With DFT (r2SCAN), we obtain for Sr2RhAl2 (R-3m) an atomic volume of 30.4 A^3/atom. With r2SCAN with HSE06 band edges, we obtain for V on Cu's site in Cu2Ga2TeS3 (C2) a (+2/+1) double donor level above the valence band of 0.27 eV, a (+2/+1) double donor level below the conduction band of 1.50 eV, a (+1/−1) transition level above the valence band of 1.44 eV and a (+1/−1) transition level below the conduction band of 0.33 eV. Calculations on Ga substituting for In in MgCuInTe3 (Cm) (1 in 6) with DFT (r2SCAN) yield a theoretical maximum gap around the Fermi energy of 0.800 eV and a theoretical energy gap between occupied and unoccupied states of 0.800 eV. With hybrid DFT (HSE06), we obtain for LiCrF4 (P2_1/c, No. 14) a theoretical electronic band gap of 5.16 eV. Calculations on Cs3Sr(BO3)2 (P-3m1, No. 164) with DFT (r2SCAN) yield a density of electronic states at ε_F of 0.50 per eV per atom. With r2SCAN+rVV10, we obtain for TaWTe4 (Cm, No. 8) a resistivity × MFP, worst axis of 94.9 ×10⁻¹⁶ Ω m². With hybrid DFT (HSE06), we obtain for Pb2CdSnTe4 (P4mm, No. 99) a density of states N(E) averaged over approximately E_F ± 0.2 eV of 0.042 states/eV per atom. With DFT (r2SCAN), we obtain for Cu at the Rh position (Cu_Rh) in VRh2Ga (P4/mmm, No. 123) (site fraction 1/16) an a-axis length of 2.794 Å, a c lattice constant of 6.888 Å, an average of the 12 shortest interatomic distances from the doping site of 2.685 Å and a relative change in volume per atom of -0.212 %.